DFT results

We ran r2SCAN on Ba2RhIr (Amm2) and found that its resistivity–mean free path product along the worst axis is 42.9 ×10⁻¹⁶ Ω m².

We ran r2SCAN on orthorhombic lanthanum cobalt boride LaCo3B (No. 74) and found that its resistivity–mean free path product along the worst axis is 35.0 ×10⁻¹⁶ Ω m² and its transport spin polarization Pt is 51 %.